At the r2SCAN level, tetragonal Pt2SnU2 in P4/mbm (shear strain of +4.5% between the [100] and [001] directions) (remark: doubtful) shows an energy relative to the unstrained structure of 3.648 meV atom⁻¹ and a σ_shear of 1.870 GPa.
According to PBEsol, cubic KRbSeZn in F-43m has an incompressibility of 17 GPa.
According to r2SCAN, hexagonal AuC2Hf3 in P63/mmc has an elastic stiffness C11 of 353 GPa, an elastic stiffness C12 of 104 GPa, an elastic stiffness C13 of 112 GPa, an elastic stiffness C33 of 289 GPa and an elastic stiffness C44 of 51.8 GPa.
At the r2SCAN level, orthorhombic FeMn3Rh4 in Pmmm shows a NN Fe–Rh separation of 2.59 angstrom and a NN Mn–Rh separation of 2.62 angstrom.